Calculated properties

Cs3O4Rb5 [Cm]; DFT-r2SCAN (remark: doubtful: it relaxed to a cell whose proportions differ from the given one's by over 8%); unit cell volume 749.7 Å³; number of formula units Z 2; volume per atom 31.24 Å³
BaSr2PbO5 [Immm]; DFT-r2SCAN; unit-cell volume 307.6 Å³; number of atoms in the cell 18; volume per atom 17.09 Å³
EuSb2Zn [P4/nmm]; r2SCAN+rVV10; volume of the conventional unit cell (8 atoms) 204.9 Å³; volume per atom 25.61 Å³
FeLu2Na2O5 [C2/m]; r2SCAN+U; unit cell volume 517.6 Å³; number of formula units Z 4; volume per atom 12.94 Å³
LuCoMnSi2 [I-4m2]; DFT-PBE; unit-cell volume 147.5 Å³; number of formula units Z 2
BaSrCuAg [F-43m]; WC; unit cell volume 440.9 Å³; number of atoms in the cell 16; volume per atom 27.56 Å³
ClCsFI [P21/m]; DFT-r2SCAN; unit cell volume (Z = 2) 307.3 Å³; volume per atom 38.41 Å³
Hf4InGa [Cmmm]; DFT-PBEsol; unit cell volume (12 atoms) 244.1 Å³
AgCu4Ti [F-43m]; r2SCAN-L; volume of the conventional unit cell 322.6 Å³; number of formula units Z 4
CuPt-ordered AsIn2P [R3m]; GFN1-xTB (tight binding); conventional cell volume (hexagonal axes) 327.0 Å³; number of formula units Z 3; volume per atom 27.25 Å³
Na4CdS3 [Imm2]; DFT-HSE06; cell volume 392.6 Å³; number of atoms in the cell 16
HgNaP [P4/nmm]; DFT-PBE; cell volume 135.1 Å³; number of formula units Z 2; volume per atom 22.52 Å³